Calculated properties

Crystal  Symmetry  Case  Theory  Remark  Result
Ba4HfS6  R-3c  -  r2SCAN+rVV10  -  ΔH$_{f}$ -2.35 eV per atom
LaSbSiO6  P-6c2  temperature: 300  Boltzmann equation in r2SCAN  -  direction-averaged lattice contribution to the thermal conductivity at 300 K from Boltzmann transport theory at the r2SCAN level 12.63 W m-1 K-1; smallest principal value of the lattice thermal conductivity tensor at 300 K from the Boltzmann transport equation with r²SCAN 12.19 W m-1 K-1; max-to-min anisotropy ratio of the phonon thermal conductivity at 300 K from r²SCAN BTE calculations 1.05; mean fractional phonon linewidth at T = 300 K from r²SCAN Boltzmann transport calculations 0.92 %; ratio of coherence conductivity κ$_{c}$ to total lattice thermal conductivity κ$_{L}$ at 300 K (BTE with the r2SCAN functional) 1.80 %
CoFeP$_{2}$  Pmn2$_{1}$  -  r2SCAN meta-GGA  -  ρ × λ (worst axis) 39.7 ×10⁻¹⁶ Ω m²
L12 Rh$_{3}$Ta  -  -  LAK  -  net magnetic moment μ 0.00 μ_B/atom
Mg$_{4}$Na$_{4}$Pb$_{3}$  Immm  -  r2SCAN meta-GGA  -  D$_{calc}$ 4.81 g/cm³; cohesive energy (E$_{coh}$) 1.99 eV per atom; N(E$_{F}$) 0.07 per eV per atom
NaMg2V3O10  P-1  -  HSE06 hybrid DFT  -  electronic contribution to the dielectric constant 3.32; RI 1.82; optical birefringence 0.104; below-gap reflectance 0.085; α$_{e}$ 20.9 Å³ per formula unit
Ag$_{2}$AuPS$_{4}$  Fmm2  -  r2SCAN meta-GGA  -  refractive index for light polarized along the a axis 2.790; n$_{b}$ 2.538; n$_{c}$ 2.539
BaGa2Si2O8  C2/c  Al on Si's site, site 8f at 0.14 0.07 0.9  r2SCAN with HSE06 band edges  further charges may be stable  number of singly occupied orbitals in the +2 charge state 1; number of singly occupied orbitals in the 0 charge state 1; number of singly occupied orbitals in the -1 charge state 0.00